| crystal | symmetry | functional | result |
|---|---|---|---|
| cubic Ir2 Nd1 | Fd-3m, no. 227 | LDA+U | volume of the unit cell 432.1 Å³; number of atoms in the cell 24 |
| monoclinic Co3 Ge1 Pd1 Si3 | Pm, no. 6 | MACE-MPA-0 (machine-learned potential) | unit cell volume 102.3 Å³; number of formula units Z 1 |
| tetragonal As2 Co5 Y2 | P4/mmm, no. 123 | PET-OMat-S (machine-learned potential) | unit cell volume (Z = 1) 137.4 Å³ |
| monoclinic As2 La4 S1 Si1 | P2/m, no. 10 | r2SCAN+rVV10 | unit cell volume (8 atoms) 229.3 Å³ |
| Zr4SnS10 | C2/m | r2SCAN+D3(BJ) | volume of the unit cell (30 atoms) 685.2 Å³; volume per atom 22.84 Å³ |
| monoclinic ordered Sr$_{0.5}$Ca$_{0.5}$I$_2$ | P2/m, no. 10 | r2SCAN+D3(BJ) | unit cell volume 258.6 Å³; number of atoms in the cell 6 |
| hexagonal I2 N2 Nb1 Sc1 | P-6m2, no. 187 | rSCAN | conventional cell volume 124.0 Å³; number of atoms in the cell 6; volume per atom 20.66 Å³ |
| monoclinic Au10 In1 Sn1 | C2/m, no. 12 | r²SCAN | volume of the unit cell 438.3 Å³; number of atoms in the cell 24 |
| rhombohedral Co6 Gd2 Mg1 Ni3 | R3m, no. 160 | PBE+U | cell volume (hexagonal axes, 36 atoms) 510.8 Å³ |
| chalcopyrite copper gallium diselenide | I-42d, no. 122 | PET-OMAD-S+D3(BJ) (machine-learned potential) | volume of the conventional unit cell (Z = 4) 332.4 Å³ |
| cubic double perovskite strontium gallium tantalate | - | GGA-PBE | volume of the conventional unit cell 507.4 Å³; number of atoms in the cell 40 |
| ScZrC | R-3m | r²SCAN | cell volume V (hexagonal axes) 1256 Å³; number of atoms in the cell 72 |
| monoclinic Al3 Ca1 Pt2 | C2/m, no. 12 | r²SCAN | conventional cell volume 656.6 Å³; number of atoms in the cell 36 |
| tetragonal As4 Cs1 Na1 Pd4 | P4/mmm, no. 123 | r²SCAN | unit cell volume 224.1 Å³; number of formula units Z 1 |
| trigonal Ca1 Cd1 S3 Zn1 | P3m1, no. 156 | MACE-MPA-0 (machine-learned potential) | cell volume V 155.6 Å³; number of formula units Z 1 |
| In3Ag5O4 | Cm | GGA-PBEsol | conventional cell volume (Z = 2) 444.4 Å³ |